Formula & Space group & System & Method & Remark & Result \\
\hline
MgAg4Bi2 & C2/c & - & r2SCAN+rVV10 & - & net magnetic moment μ 0.00 μB/atom \\
Sc4SiTe3 & P2/c & - & r2SCAN+rVV10 & - & shear elastic modulus 42 GPa; E 106 GPa \\
Rb$_2$Cu$_2$PaTe$_4$ & #12 & - & r2SCAN+rVV10 & - & energy above the convex hull 0.0 meV per atom; cohesive energy 3.87 eV atom⁻¹; crystallographic density D$_x$ 6.09 g cm⁻³; formation energy E$_f$ calculated with spin–orbit coupling (SOC) -0.884 eV atom⁻¹ \\
γ-H4NBr & P4/nmm & +1.5% uniaxial strain along [100], other dimensions held & B3LYP & - & calculated smallest direct gap 5.836 eV \\
Mg2AlTaO6 & R3 & - & hybrid DFT (HSE06) & - & calculated band gap E$_g$ 6.16 eV \\
Ta$_5$Mn$_4$Co & #123 & - & DFT (r2SCAN) & metallic, and in good metals electrons carry most of the heat & bulk modulus divided by modulus of rigidity 2.04; longitudinal wave speed c$_L$ 5.42 km s⁻¹; transverse sound velocity 2.95 km s⁻¹; v$_m$ 3.29 km s⁻¹; Debye temperature 404 K; glass limit of κ$_{lat}$ 1.1 W m-1 K-1 \\
KYCdCl6 & P-31c & - & hybrid DFT (HSE06) & - & calculated band gap E$_g$ 5.78 eV \\
Ba$_2$Pt & #136 & - & DFT (r2SCAN) & - & 5p orbital population per Ba atom (occupied states) 6.0; centre of gravity of the occupied Ba 5p states with respect to the Fermi energy -14.11 eV; 5d orbital population per Pt atom (occupied states) 9.5; centre of gravity of the occupied Pt 5d states with respect to the Fermi energy -2.85 eV \\
Cs$_4$H$_2$BrCl & #10 & - & r2SCAN+rVV10 & - & atomic volume 37.6 Å^3/atom \\
BaYPuO$_6$ & #163 & - & r2SCAN+U & - & 5p orbital population per Ba atom (occupied states) 5.9; normalized first moment of the occupied Ba 5p projected density of states about the VBM -10.20 eV; 4d orbital population per Y atom (occupied states) 1.1; normalized first moment of the occupied Y 4d projected density of states about the VBM -2.16 eV; 6d orbital population per Pu atom (occupied states) 1.6; normalized first moment of the occupied Pu 6d projected density of states about the VBM -3.04 eV \\
BaNiRh$_2$ & #166 & - & r2SCAN+SOC & - & Ni orbital moment for magnetization along the c axis 0.028 μB; orbital moment μ$_L$ of Ni for spins parallel to the a axis 0.057 μB \\
ZrV$_2$C$_2$ & #166 & - & DFT-PBEsol & - & atomic volume 11.6 Å^3/atom \\